First-principles data

MACE-MPA-0 (machine-learned potential) predicts that In3TiSn2O6 in C2/m has a volume of the unit cell of 763.4 Å³ and a number of formula units Z of 4. r²SCAN+rVV10 predicts that Y2SeI2 in P-3m1 has a volume of the unit cell of 156.3 Å³ and a number of formula units Z of 1. MACE-MPA-0 (machine-learned potential) gives tetragonal TiPbO₂S in P4/mmm, No. 123 a volume of the unit cell (Z = 1) of 78.26 Å³. r2SCAN predicts that cubic IrNaSi in P2₁3, No. 198 has a volume of the unit cell of 251.5 Å³ and a number of formula units Z of 4. HSE06 predicts that orthorhombic VC in Cmcm, No. 63 (remark: doubtful: it relaxed to a cell whose proportions differ from the given one's by over 8%) has a volume of the unit cell of 66.14 Å³ and a number of atoms in the cell of 8. r²SCAN+U predicts that orthorhombic CrSbF₈ in C222₁, No. 20 has a volume of the unit cell of 570.8 Å³ and a number of atoms in the cell of 40. PET-OMat-S (machine-learned potential) gives CaBe2CS in P3m1 a volume of the unit cell of 64.63 Å³ and a number of formula units Z of 1. AM05 gives hexagonal NbZr₅N₆ in P-6m2, No. 187 a volume of the unit cell (Z = 1) of 138.6 Å³. MACE-MPA-0 (machine-learned potential) predicts that orthorhombic MgAs₂O₆ in Cmmm, No. 65 has a volume of the unit cell (Z = 4) of 365.9 Å³. r2SCAN predicts that La2CdPdO6 in P21/c has a volume of the unit cell of 271.2 Å³ and a number of atoms in the cell of 20. PET-MAD-S 1.6 (machine-learned potential) predicts that tetragonal PtAuPd₆ in P4/mmm, No. 123 has a volume of the unit cell of 122.8 Å³ and a number of formula units Z of 1. vdW-DF2 gives rhombohedral GeSb₂Te₄ in R3m, No. 160 a volume of the unit cell (hexagonal axes, Z = 3) of 794.3 Å³. r2SCAN gives TaRuCoGa in F-43m a volume of the unit cell (16 atoms) of 222.7 Å³. HSE06 predicts that La2YScO6 in P21/c has a volume of the unit cell of 284.2 Å³ and a number of formula units Z of 2. r2SCAN gives tetragonal Li₂RbH₃ in I4/mmm, No. 139 a volume of the unit cell of 159.0 Å³ and a number of atoms in the cell of 12. HSE06+D3 predicts that hcp Re in P6₃/mmc, No. 194 has a volume of the unit cell of 28.30 Å³ and a number of atoms in the cell of 2. HSE06 gives tetragonal Cr₃GaO₆ in I4₁/amd, No. 141 a volume of the unit cell of 847.2 Å³ and a number of atoms in the cell of 80. PBE gives trigonal Ga₃P₂As in P3m1, No. 156 a volume of the unit cell of 130.6 Å³ and a number of atoms in the cell of 6. r²SCAN+U+rVV10 predicts that monoclinic V₂TiLiF₁₅ in P2₁, No. 4 has a volume of the unit cell (Z = 2) of 448.0 Å³. r²SCAN+rVV10 gives Li5YS4 in Immm a volume of the unit cell of 365.2 Å³ and a number of formula units Z of 2. r2SCAN gives tetragonal Ga₄CuNi₅ in P4/mmm, No. 123 a volume of the unit cell (10 atoms) of 117.1 Å³. PET-OMat-S+D3(BJ) (machine-learned potential) predicts that monoclinic In₆Se₅S in Cm, No. 8 has a volume of the unit cell of 690.8 Å³, a number of formula units Z of 2 and a volume per atom of 28.78 Å³. r2SCAN predicts that cubic CdAu in I2₁3, No. 199 has a volume of the unit cell (Z = 20) of 799.6 Å³. r2SCAN gives beta-FeB in Pnma a volume of the unit cell (8 atoms) of 64.96 Å³. BEEF-vdW gives rhombohedral RuAg₂Br₆ in R-3, No. 148 a volume of the unit cell (hexagonal axes) of 809.8 Å³ and a number of atoms in the cell of 27. r²SCAN+rVV10 gives orthorhombic BiSc₂Yb in Cmcm, No. 63 a volume of the unit cell of 431.0 Å³, a number of atoms in the cell of 16 and a volume per atom of 26.94 Å³. PBEsol predicts that tetragonal InHfLu in P4/nmm, No. 129 has a volume of the unit cell (6 atoms) of 145.2 Å³. PBEsol predicts that NaTaO3 in R3c has a volume of the unit cell (hexagonal axes, Z = 6) of 355.7 Å³. PBEsol gives tetragonal Zn₂HgSTe₂ in I-4m2, No. 119 a volume of the unit cell (Z = 2) of 320.6 Å³. r2SCAN gives rhombohedral YNaTe₂ in R-3m, No. 166 a volume of the unit cell (hexagonal axes, 12 atoms) of 381.4 Å³ and a volume per atom of 31.78 Å³. optPBE-vdW gives trigonal ordered Rb₀.₅K₀.₅AgSe in P-3m1, No. 164 a volume of the unit cell (6 atoms) of 176.6 Å³ and a volume per atom of 29.44 Å³. r²SCAN+rVV10 predicts that orthorhombic RhYO₃ in Pnma, No. 62 has a volume of the unit cell (Z = 4) of 226.0 Å³.